wurtz-stannite CZGeSe, +1.6% biaxial strain in the (100) plane | r²SCAN | longest Cu bond length in the first coordination shell 2.442 Å | strain along the (100) plane normal -1.269 %
KAuF4 (space group I4/mcm), electrons | r2SCAN+SOC | maximum S²σ/τ at 300 K 12 ×10¹⁰ W/(m K² s) | maximum S²σ/τ at 600 K 12 ×10¹⁰ W/(m K² s) | maximum S²σ/τ at 900 K 10 ×10¹⁰ W/(m K² s)